Simulation summary

Formula  Symmetry  Theory  Result  expt.
SiC  Pbca  DFT (r2SCAN)  modulus of rigidity 163 GPa; elastic modulus (E) 389 GPa  SiC (hexagonal (α), P63mc): shear modulus = 168.3 GPa (293 K); SiC (phase not stated): Young's modulus = 430 GPa (fibre)
ordered In₀.₈Ga₀.₂N  Pna2₁  r2SCAN+rVV10  volumetric mass density 6.84 g/cc; energy relative to competing phases 12 meV atom⁻¹; cohesive energy 3.99 eV/atom  -